DFT results

| Crystal | Symmetry | Method | Remark | Total magnetic moment per formula unit [μB] |
|---|---|---|---|---|
| URuIn5 | P4/mmm | LDA (VWN) | not the ground state | 2.18 |
| BCu₂₃Lu₂₄O₇₂ | #2 | r²SCAN+U | - | 0.00 |
| CrMo₈ | #139 | r²SCAN | - | 0.00 |
| BO₆PdTa | #147 | r²SCAN | - | 0.00 |
| Ca₂P₅Th₄ | #166 | r²SCAN | - | 0.00 |
| CaMnO₆SrTi | #47 | PBE | another spin order may be lower | 3.0 |
| CoFe₈ | #139 | r²SCAN | - | 23.03 |
| NiPZr | #62 | r²SCAN | - | 0.00 |